DFT results

According to DFT (PBEsol), FePdPtNi intermetallic [Pmmm] has a unit-cell volume of 52.46 Å³ and a number of atoms in the cell of 4.

According to r²SCAN+rVV10, As2O3 [Fdd2] has a volume of the conventional unit cell of 702.8 Å³ and a number of formula units Z of 8.

At the r²SCAN+rVV10 level, the lanthanum rhenium iodide La2Re2I [P63/mmc] shows a unit-cell volume (10 atoms) of 285.1 Å³.

According to r2SCAN meta-GGA, Ba2PdCuAl4 intermetallic [Amm2] has a volume of the unit cell of 387.7 Å³ and a number of atoms in the cell of 16.

At the SevenNet-l3i5 (machine-learned potential) level, ZrTa3Si4C8 [P1] shows a volume of the unit cell of 196.5 Å³, a number of atoms in the cell of 16 and a volume per atom of 12.28 Å³.

At the r²SCAN0 level, Lu2Si2O7 [P-31m] shows a unit cell volume (11 atoms) of 160.6 Å³ and a volume per atom of 14.60 Å³.

According to DFT (PBEsol), K4SeS5 [Cm] has a unit cell volume of 527.4 Å³, a number of atoms in the cell of 20 and a volume per atom of 26.37 Å³.

At the r2SCAN meta-GGA level, the magnesium osmium ruthenium oxide Mg2OsRuO8 [P2] (remark: doubtful) shows a conventional cell volume (12 atoms) of 129.4 Å³.

According to rev-vdW-DF2, ordered W0.5Mo0.5Se0.5Te1.5 [Pm] has a volume of the conventional unit cell of 291.7 Å³, a number of atoms in the cell of 12 and a volume per atom of 24.31 Å³.

At the r2SCAN meta-GGA level, the cesium thallium gallium fluoride Cs2TlGaF6 [Fm-3m] shows a volume of the unit cell (40 atoms) of 768.4 Å³ and a volume per atom of 19.21 Å³.

At the DFT-LDA level, ordered Zr0.5Ti0.5Ag4 [C2/m] shows a volume of the conventional unit cell (20 atoms) of 327.6 Å³ and a volume per atom of 16.38 Å³.

At the MACE-MPA-0 (machine-learned potential) level, the gallium scandium indium oxide GaSc2InO6 [R3] shows a cell volume V (hexagonal axes) of 354.3 Å³ and a number of formula units Z of 3.

At the DFT (PBEsol) level, the barium strontium zirconium oxide BaSrZr2O6 [R3] shows a cell volume V (hexagonal axes) of 458.9 Å³ and a number of formula units Z of 3.

At the r²SCAN+D3(BJ)-ATM level, Au8OF6 [R-3] shows a unit cell volume (hexagonal axes, Z = 3) of 694.7 Å³.

According to revPBE+D3(BJ), the copper indium gallium selenide Cu3In2GaSe6 [P-4m2] has a unit cell volume of 280.0 Å³, a number of formula units Z of 1 and a volume per atom of 23.34 Å³.

At the r²SCAN+rVV10 level, CdTaNi2 intermetallic [P4/mmm] shows a conventional cell volume (4 atoms) of 58.73 Å³.

According to optB86b-vdW, Be2Hg2STe3 [Pmm2] has a unit cell volume of 209.9 Å³ and a number of formula units Z of 1.

At the r²SCANh level, Ag15B16BrO32 [P1] shows a unit-cell volume of 938.9 Å³ and a number of atoms in the cell of 64.

According to r2SCAN meta-GGA, MgZn2WP4 [I-42m] has a unit cell volume of 342.0 Å³, a number of formula units Z of 2 and a volume per atom of 21.38 Å³.

At the r2SCAN meta-GGA level, MgNa2P2O7 [R32] shows a unit-cell volume (hexagonal axes) of 480.6 Å³, a number of formula units Z of 3 and a volume per atom of 13.35 Å³.

At the r2SCAN meta-GGA level, Mg3Pd3Zn2 intermetallic [Immm] shows a volume of the unit cell of 245.6 Å³ and a number of atoms in the cell of 16.

At the MACE-MPA-0 (machine-learned potential) level, CdZrBi intermetallic [P4/nmm] shows a unit cell volume (Z = 2) of 152.5 Å³.

According to vdW-DF3-opt2, ordered Mg0.2Cd0.4Zn0.4Te [I-4m2] has a unit cell volume (20 atoms) of 642.2 Å³ and a volume per atom of 32.11 Å³.

According to WC, SrBaSTe [R3m] has a conventional cell volume (hexagonal axes) of 406.4 Å³ and a number of formula units Z of 3.

According to r2SCAN meta-GGA, ZnHg2PbTe3S [Pmm2] has a unit cell volume (8 atoms) of 269.7 Å³ and a volume per atom of 33.71 Å³.

At the r2SCAN meta-GGA level, TiTaVIr [Pmmm] shows a unit-cell volume (Z = 1) of 61.04 Å³.

At the r2SCAN meta-GGA level, the sodium yttrium iodide NaYI4 [P2/c] shows a unit cell volume (Z = 2) of 503.9 Å³.

At the r²SCAN+U level, the nickel gallium oxide Ni2Ga2O5 [C2/m] shows a unit cell volume (36 atoms) of 358.9 Å³.

At the SOGGA level, the tantalum copper germanide TaCuGe [P63/mmc] shows a unit cell volume (6 atoms) of 85.98 Å³.

According to MACE-MPA-0 (machine-learned potential), low cristobalite (SiO2) has a unit-cell volume of 186.1 Å³ and a number of formula units Z of 4.

At the DFT (PBEsol) level, Ga2In3BSb6 [P3m1] shows a unit cell volume (Z = 1) of 354.7 Å³.

According to r2SCAN meta-GGA, the aluminum tin sulfide Al2Sn2S5 [Pna21] has a conventional cell volume of 871.6 Å³, a number of formula units Z of 4 and a volume per atom of 24.21 Å³.